DFT results

Formula  Symmetry  Theory  Result
Ba4Po3Te  Pm-3m  optPBE-vdW  unit cell volume 369.7 Å³; number of formula units Z 1
YRu2Zn3  P6/mmm  HSE06  unit cell volume (Z = 1) 99.18 Å³
Y3AsSb2  Fmmm  HSE06  unit cell volume 670.9 Å³; number of atoms in the cell 24; volume per atom 27.95 Å³
Fe5Co3  Cmmm  PBE  conventional cell volume 183.4 Å³; number of formula units Z 2
VTaGe4  C2/m  PBEsol  volume of the unit cell (12 atoms) 181.4 Å³
Al2PAs  P-4m2  r2SCAN  cell volume 86.71 Å³; number of formula units Z 1; volume per atom 21.68 Å³
BSb  P63/mmc  LDA  conventional cell volume (4 atoms) 88.65 Å³
Li4SrCu3F12  Im-3  r2SCAN+U  cell volume V (40 atoms) 406.0 Å³